Calculated properties

formula; symmetry; method; result
SnNi15Ge4; P4/mmm; r2SCAN meta-GGA; "Ni 3d electron count per atom (filled states) 8.9; EF-referenced center of mass of the occupied Ni 3d partial DOS -1.95 eV; Sn 5s electron count per atom (filled states) 1.5; EF-referenced center of mass of the occupied Sn 5s partial DOS -8.68 eV; Sn 5p electron count per atom (filled states) 2.9; EF-referenced center of mass of the occupied Sn 5p partial DOS -4.75 eV"
Sc2AsSe; Pmmn; r2SCAN meta-GGA; "Se 4p electron count per atom (filled states) 4.8; EF-referenced center of mass of the occupied Se 4p partial DOS -4.98 eV"
GeNb2Se6; C2/m; r2SCAN+rVV10; "Ge 4s electron count per atom (filled states) 1.8; EF-referenced center of mass of the occupied Ge 4s partial DOS -7.16 eV; Ge 4p electron count per atom (filled states) 2.2; Nb 4d electron count per atom (filled states) 4.0; Se 4p electron count per atom (filled states) 4.3; EF-referenced center of mass of the occupied Se 4p partial DOS -3.09 eV"
Cs3MnI5; I4/mcm; r2SCAN+U+rVV10; "Cs 5p electron count per atom (filled states) 6.0; barycentre of the filled part of the Cs 5p band referenced to the valence band edge Ev -7.40 eV; Mn 3d electron count per atom (filled states) 5.3; barycentre of the filled part of the Mn 3d band referenced to the valence band edge Ev -3.64 eV; I 5p electron count per atom (filled states) 5.7; barycentre of the filled part of the I 5p band referenced to the valence band edge Ev -1.19 eV"